Simulation summary

Sr4Al6MoO16 in I-4m2, #119 / r2SCAN with the gap of HSE06, with independent particles / highest principal refractive index at 532 nm 1.67